compound	symmetry	case	method	remark	result
Ti3MoRh2	P-3m1	-	BEEF-vdW	doubtful: it includes the strain energy of another functional's geometry	formation energy per atom -0.62 eV/atom
rhodium palladium antimonide (RhPd3Sb8)	P2/m, #10	-	r2SCAN+rVV10	-	formation energy per atom -0.39 eV/atom
yttrium scandium oxide (Y3ScO6)	R-3, #148	evaluated at temperature T = 300 K	r²SCAN	-	phononic part of the thermal conductivity 13 W/m-K; isotope-pure lattice thermal conductivity (LTC) 13 W/m-K; lattice thermal conductivity at a grain size of 100 nm 6.5 W/m-K; lattice thermal diffusivity α_L 5.4 mm²/s; constant-volume heat capacity 2.34 MJ/(m³ K); heat-capacity-weighted phonon–phonon linewidth in per cent of frequency 1.4
AlS	Pnnm	-	HSE06	-	calculated minimum direct band gap 2.68 eV; bandgap calculated with spin–orbit coupling (SOC) 2.58 eV